Simulation summary

At the DFT (r2SCAN) level, Hf2WSi2 (P4/mbm, No. 127) shows a density of states at the Fermi energy of 0.25 per eV per atom. According to DFT (r2SCAN), Pt2SbS4 (I41/a) has a density of states at the Fermi energy of 0.32 per eV per atom. At the DFT (r2SCAN) level, Sc4Rh7Sb6 (Im-3m) shows a density of states at the Fermi energy of 0.51 per eV per atom. According to DFT (r2SCAN), Ag2Au9Sn (P4/mmm) has a density of states at the Fermi energy of 0.33 per eV per atom. At the DFT (r2SCAN) level, Y3RhSe2 (Immm) shows a density of states at the Fermi energy of 0.50 per eV per atom. At the DFT (r2SCAN) level, La4Ge2Sb (I-42d, No. 122) shows a density of states at the Fermi energy of 0.84 per eV per atom. According to r²SCAN+rVV10, Bi (I4/mmm, No. 139) has a density of states at the Fermi energy of 0.48 per eV per atom. According to DFT (r2SCAN), Sr2Pd6PTe (Pmmn, No. 59) has a density of states at the Fermi energy of 0.32 per eV per atom. At the DFT (r2SCAN) level, Zr2NbPt (Ama2, No. 40) shows a density of states at the Fermi energy of 0.74 per eV per atom. According to DFT (r2SCAN), TaPd2Pt5 (I4/mmm, No. 139) has a density of states at the Fermi energy of 0.91 per eV per atom. According to DFT (r2SCAN), BaPtInSn2 (Imm2, No. 44) has a density of states at the Fermi energy of 0.41 per eV per atom. According to DFT (r2SCAN), HoRu4B4 (I41/acd, No. 142) has a density of states at the Fermi energy of 0.77 per eV per atom. At the DFT (r2SCAN) level, Ca3Rh2Sn7 (Cmmm) shows a density of states at the Fermi energy of 0.47 per eV per atom. At the DFT (r2SCAN) level, TaAl (P21/m, No. 11) shows a density of states at the Fermi energy of 0.46 per eV per atom. At the DFT (r2SCAN) level, Ca2Mg2Pd15 (R-3m) shows a density of states at the Fermi energy of 0.94 per eV per atom. According to DFT (r2SCAN), Sc6P3TeS2 (C2/m, No. 12) has a density of states at the Fermi energy of 0.38 per eV per atom. According to DFT (r2SCAN), Cu6GaSn (P-6m2, No. 187) has a density of states at the Fermi energy of 0.30 per eV per atom. According to r²SCAN+U, Ni3Fe2V(PO4)6 (R3, No. 146) has a density of states at the Fermi energy of 0.18 per eV per atom. According to DFT (r2SCAN), CaNiPt3B (Cmmm) has a density of states at the Fermi energy of 0.47 per eV per atom. At the DFT (r2SCAN) level, Sc2Ag4Zn3 (Fmmm) shows a density of states at the Fermi energy of 0.53 per eV per atom. According to DFT (r2SCAN), Rh2Se3 (Pbcn, No. 60) has a density of states at the Fermi energy of 0.065 per eV per atom. At the DFT (r2SCAN) level, Zr2CrIn (P4/mmm, No. 123) shows a density of states at the Fermi energy of 0.74 per eV per atom. At the DFT (r2SCAN) level, Ag6ZnGa8 (R-3, No. 148) shows a density of states at the Fermi energy of 0.29 per eV per atom. According to DFT (r2SCAN), Rh4Zn2InGa (P4/mmm) has a density of states at the Fermi energy of 0.29 per eV per atom. According to DFT (r2SCAN), Hf2MnZn (P4/mmm, No. 123) has a density of states at the Fermi energy of 0.48 per eV per atom. According to DFT (r2SCAN), Rh2AuAl3 (P4/mmm, No. 123) has a density of states at the Fermi energy of 0.26 per eV per atom. At the DFT (r2SCAN) level, Y2Pt4In3Si (P-4m2, No. 115) shows a density of states at the Fermi energy of 0.32 per eV per atom. According to DFT (r2SCAN), Ca3Pd4Ge4 (Immm, No. 71) has a density of states at the Fermi energy of 0.41 per eV per atom. According to DFT (r2SCAN), Y2Rh5Zn5 (Pmmm, No. 47) has a density of states at the Fermi energy of 0.53 per eV per atom. At the DFT (r2SCAN) level, LaNiPdAl (P63mc, No. 186) shows a density of states at the Fermi energy of 0.60 per eV per atom. At the DFT (r2SCAN) level, YCoAl5 (P4/mmm) shows a density of states at the Fermi energy of 0.26 per eV per atom. According to DFT (r2SCAN), Sc2Ag3In3 (Pmmm, No. 47) has a density of states at the Fermi energy of 0.69 per eV per atom.